* glassy Ti–O (33.3 at.% Ti and 66.7 at.% O), N interstitial (Nᵢ), avg. over sites, EF = 0 at the VBM, N₂ molecule reference: r2SCAN (remark: the same calculation in HSE06 failed its lab check; a learned potential made the glass) formation energy of the +1 charge state 1.76 eV, formation energy of the 0 charge state 3.30 eV, formation energy of the -1 charge state 5.37 eV, formation energy of the -2 charge state 8.27 eV, formation energy of the -3 charge state 10.00 eV